Formula; Symmetry; Case; Method; Remark; Result
trigonal potassium sodium palladium fluoride (K3NaPd2F9); P-3m1; -; HSE06; -; theoretical band gap 1.32 eV
monoclinic La-Co-Ga compound LaCoGa; C2/m; -; r2SCAN; -; V/N 20.0 Å³ per atom
monoclinic potassium vanadium oxide (KV4O8); C2/m; -; r2SCAN+U; -; "hole effective mass along the b axis 2.8 mₑ; m* of holes at 14° from the normal to (001) 7.0 mₑ; hole band mass in a direction inclined at 14° to [100] 44 mₑ"
orthorhombic La-Mn-Ga compound LaMnGa4; Cmcm; -; r2SCAN; -; V/N 19.4 Å³ per atom
tetragonal sodium strontium uranium fluoride (NaSr2UF8); I4/mmm; -; r2SCAN+U; -; "E_above_hull 17 meV atom⁻¹; density 5.19 g/cm³"
amorphous Ge25Te38Se37; -; -; r2SCAN+rVV10; a learned potential made the glass; "density 4.784 g/cm³; elastic modulus (E) 16.707 GPa; average coordination number 2.543; average nearest-neighbor bond length 2.521 angstrom; formation energy relative to the pure elements -0.074 eV atom⁻¹"
orthorhombic Tb-Ni-Al compound TbNiAl2; Cmcm; -; r2SCAN; -; formation energy of the most stable exchange antisite pair 1.80 eV
orthorhombic bismuth rhodium oxide (BiRh3O6); Cmmm; -; r2SCAN; -; "O 2p electron count per atom (filled states) 4.9; O 2p-band center vs. E_F (occupied states) -5.08 eV"
Ba2Si; P-62m; (10-10) surface; r2SCAN; -; work function φ 1.87 eV
SnTeSe4; P2/m; -; r2SCAN+rVV10; -; "principal EFG component V_zz at the Sn site 0.35 ×10²¹ V/m²; Sn quadrupolar asymmetry parameter η_Q 0.93; principal EFG component V_zz at the Te site 2.24 ×10²¹ V/m²; Te quadrupolar asymmetry parameter η_Q 0.70"
monoclinic rhodium tin sulfide (RhSnS); P21/c; -; r2SCAN; -; "average phonon wavenumber 204 cm^-1; Debye temperature from the first moment of the phonon density of states 392 K; widest gap in the phonon density of states 29 cm^-1; zero-point energy 38.0 meV atom⁻¹; constant-volume specific heat (Cv, 298 K) 0.269 J/(g K)"
tetragonal Hf-Ni-Sn compound HfNi2Sn2; P4/nmm; -; r2SCAN; -; DOS(E_F) 0.35 per eV per atom
Y6CuTe5; C2/m; -; r2SCAN+rVV10; -; interband ε_2 averaged over 800–2500 nm 17
CaSc6Bi3; P4mm; -; r2SCAN; -; "maximum magnetic moment on an individual atom 0.60 μ_B; magnetization 0.09 T; absolute value of the spin polarization at E_F 7 %; E(lowest non-FM order) − E(FM) 8 meV per magnetic atom"
CsLiSnSe2; C2/m; -; HSE06; -; "theoretical minimum direct band gap 1.88 eV; theoretical E_gap with SO coupling 1.83 eV; theoretical minimum direct band gap with spin-orbit coupling 1.83 eV"
orthorhombic Be4 Mg1 S3 Se2; Imm2; -; r2SCAN+rVV10; -; V/N 16.9 Å³ per atom
La2Ni3 on GaAs(001); -; -; r2SCAN; -; interfacial energy γ -1.74 J/m²
tetragonal uranium cobalt arsenide (UCoAs2); P4/nmm; neutral N in an interstitial position, 32-atom cell, from the pure elements; PBEsol; doubtful; E_f 0.51 eV
film of In(101) (I4/mmm) on AgAlO2(10-10) (P63/mmc); -; -; r2SCAN+rVV10 with HSE06 band edges; this method failed a lab check: a barrier's change between two metals on one substrate; "Schottky barrier to the conduction band 0.730 eV; Schottky barrier to the valence band 2.15 eV"
Ti3SiC2/CdS(10-10); -; -; r2SCAN with HSE06 band edges; "this method failed a lab check: a barrier's change between two contacts on one III–V crystal; this method failed a lab check: a barrier's change between two nitrides or other such compounds on Si or Ge"; "Schottky barrier to the conduction band 0.04 eV; Schottky barrier to the valence band 2.12 eV"
CdSnGeAsP; P1; -; HSE06 + spin-orbit coupling; -; "Seebeck coefficient S of the undoped material in its most conductive direction at 300 K -4 uV/K; Seebeck coefficient S of the undoped material in its most conductive direction at 600 K -5 uV/K; Seebeck coefficient S of the undoped material in its most conductive direction at 900 K 5 uV/K; S (undoped, second-best conducting axis, 300 K) -112 uV/K; S (undoped, second-best conducting axis, 600 K) -118 uV/K; S (undoped, second-best conducting axis, 900 K) -106 uV/K"
monoclinic C10H10Cl2CuN2; P21/c; -; r2SCAN+rVV10; -; "E_above_hull 238 meV atom⁻¹; atomisation energy per atom 4.80 eV atom⁻¹; density 1.83 g/cm³"
L10 titanium monoaluminide; -; -; LDA; -; total magnetic moment per atom 0.00 μB/atom
Li4Dy3ScSe8; R-3m; -; r2SCAN; -; "E_above_hull 7 meV atom⁻¹; density 5.50 g/cm³"
beta-gallium sesquioxide; C2/m; S substituting for O, site 4i at 0.16 0 0.61; r2SCAN with HSE06 band edges; further charges may be stable; "transition level (2+/0) above E_v 1.46 eV; transition level (2+/0) below E_c 2.72 eV"
monoclinic lead cadmium bromide (Pb5CdBr12); C2/m; -; r2SCAN+rVV10; -; V/N 34.0 Å³ per atom
tetragonal lithium manganese arsenide (LiMnAs); P4/nmm; at 300 K; r2SCAN; -; "median phonon MFP for thermal transport 43 nm; median velocity of the phonons responsible for heat conduction 2.6 km s⁻¹; median heat-carrier lifetime 17 ps"
orthorhombic BNT (NaBiTi2O6); Imm2; -; r2SCAN; doubtful: two programs disagree under PBEsol; lowest zone-center optical phonon frequency (negative if imaginary) -70.94 cm^-1
orthorhombic barium zinc tin sulfide (BaZnSnS4); Fdd2; S vacancy, site 16b at 0.13 0.46 0.88; r2SCAN+rVV10 with HSE06 band edges; further charges may be stable; "double donor level (2+/+) above E_v 0.89 eV; double donor level (2+/+) below E_c 2.52 eV; donor level (+/0) above E_v 0.93 eV; donor level (+/0) below E_c 2.48 eV"
PbIF; P4/nmm; -; r2SCAN and r2SCAN+rVV10; -; static dielectric constant 42.2
La2CuAg; Pmn21; -; r2SCAN; -; formation energy per atom -0.20 eV atom⁻¹
BaSnS3; Pnma; V on Sn's site; HSE06; -; "donor level (+/0) above E_v 0.17 eV; donor level (+/0) below E_c 1.52 eV; acceptor level (0/-) above E_v 0.83 eV; acceptor level (0/-) below E_c 0.85 eV"